compound; symmetry; system; theory; remark; result
LiO4Rb2V; #36; H interstitial (H_i); derived from HSE06, and from the study of a defect (r²SCAN, against HSE06's band edges); -; energy of formation of singly positively charged hydrogen with the Fermi energy at the hydrogen donor level 2.21 eV
La3Pd4Ge4; Immm; -; DFT (r2SCAN); -; bulk modulus B 101 GPa
TlPaS3; R-3; -; r²SCAN+rVV10; -; "hole eff. mass (ab plane) 0.71 m_0; m*h,∥c 1.3 m_0"
Ag2As2Pd3; #12; -; DFT (r2SCAN); -; theoretical band gap 0.0 eV
Ca2MgSbAs; Cmc21; -; DFT (PBEsol); doubtful; total (electronic + ionic) dielectric constant 20
RbAuSiH6; P1; -; DFT (r2SCAN); -; "hole effective mass mh* at 5° to the [11−1] axis 4.5 m_0; hole effective mass mh* at 19° to the [1−10] axis 5.7 m_0; hole effective mass mh* at 8° to the [101] axis 11 m_0"
IrMnPtTa(111) slab; #47; top layer IrMnPtTa, then IrMnPtTa; DFT (r2SCAN); -; "Δz of surface Ta (positive away from the slab center) -0.02 Å; Δz of surface Mn (positive away from the slab center) 0.20 Å; Δz of surface Pt (positive away from the slab center) -0.01 Å; Δz of surface Ir (positive away from the slab center) -0.09 Å"
K3NaO10Se4; #6; at the lattice parameters of K3NaS4O10; DFT (r2SCAN); -; "softest optical mode frequency at q = 0 (negative if unstable) -93.93 cm-1; ⟨ε∞⟩ 3.016; orientationally averaged refractive index in the long-wavelength limit 1.737"
NSc5Se4; #87; -; DFT (r2SCAN); metallic, and in good metals electrons carry most of the heat; "Pugh's ratio B/G 1.67; longitudinal wave speed cL 5.60 km/s; transverse sound velocity 3.23 km/s; average sound velocity 3.59 km/s; Debye temperature θD 402 K; glass limit of κ_lat 0.95 W m⁻¹ K⁻¹"
HfP2S6; #43; S vacancy defect (Vac_S), 16b site (0.01, 0.22, 0.99); r²SCAN+rVV10 with HSE06 band edges; "further charges may be stable; From another starting structure this defect rearranged the whole cell, so a lower form exists, its energies are upper limits, and its levels may be wrong"; "(0/+) CTL above the VBM 0.17 eV; (0/+) CTL below the CBM 3.07 eV"
AsO4Sb; #11; -; r²SCAN+rVV10; -; "hull distance 30 meV/atom; cohesive energy of the solid 4.29 eV atom⁻¹; mass density 4.94 g/cm^3; energy of formation including the spin-orbit interaction -1.404 eV atom⁻¹"
Li3Pm2Se6Tb; #12; -; DFT (r2SCAN); -; enthalpy of formation -1.9 eV atom⁻¹